{"formula": "SrGd2O4", "sg": "Pnma", "xc": "DFT-HSE06", "theoretical direct band gap [eV]": 5.07}